First-principles data

At the r2SCAN+SOC level, BaScO5As in C2/c shows a valence spin splitting of 0.00 meV, a valence spin splitting coefficient α of 0.00 eV Å, a conduction spin splitting of 0.00 meV and a conduction spin splitting coefficient α of 0.00 eV Å. At the r2SCAN+SOC level, FrCeCuS3 (francium cerium copper sulfide) in Cmcm shows a valence spin splitting of 0.00 meV, a valence spin splitting coefficient α of 0.00 eV Å, a conduction spin splitting of 0.00 meV and a conduction spin splitting coefficient α of 0.00 eV Å. At the r2SCAN+SOC level, Re2SCl8 in C2/m shows a valence spin splitting of 0.00 meV, a valence spin splitting coefficient α of 0.00 eV Å, a conduction spin splitting of 0.00 meV and a conduction spin splitting coefficient α of 0.00 eV Å. According to r2SCAN+SOC, K3Ac2InS6 (potassium actinium indium sulfide) in C2/m has a valence spin splitting of 0.00 meV, a valence spin splitting coefficient α of 0.00 eV Å, a conduction spin splitting of 0.00 meV and a conduction spin splitting coefficient α of 0.00 eV Å.